crystal & space group & method & remark & result \\
\hline
S2Sc2Se2Sr & Cccm & r2SCAN meta-GGA & - & cell volume 779.7 Å³; number of atoms in the cell 28; volume per atom 27.85 Å³ \\
WC-type SZr & - & TM & - & unit-cell volume (Z = 1) 35.23 Å³; volume per atom 17.62 Å³ \\
sodium strontium iron nitride (NaSr2Fe2N3) & Cc & PET-OMat-S (machine-learned potential) & - & cell volume (32 atoms) 520.0 Å³; volume per atom 16.25 Å³ \\
aluminum silicide (Al2Si) & P3 & r2SCAN meta-GGA & - & unit cell volume 1266 Å³; number of atoms in the cell 72 \\
B3Ba6S12Sb & P21/c & RPBE & it relaxed far from the starting structure & volume of the unit cell (88 atoms) 2486 Å³ \\
Sc2PdCu2 & I4/mmm & PET-OMat-S (machine-learned potential) & - & unit cell volume 164.1 Å³; number of formula units Z 2 \\
La2Co4B2SiGe & Amm2 & DFT (PBEsol) & - & cell volume 291.4 Å³; number of formula units Z 2 \\
cerium plutonium oxide (CePu4O10) & I4/mmm & r²SCAN+U & - & volume of the conventional unit cell 396.9 Å³; number of atoms in the cell 30 \\